DFT results

[r2SCAN with independent particles and HSE06's gap, at 589 nm] cubic GeSb12O20 in I23: birefringence at 589 nm (if below the direct band gap) = 0.000, refractive index n at 589 nm (below the direct band gap) = 2.42
[r2SCAN+U with independent particles and r2SCAN+U's gap, at 589 nm] quadruple perovskite SrCu3Sn4O12: birefringence at 589 nm (if below the direct band gap) = 0.000, refractive index n at 589 nm (below the direct band gap) = 2.26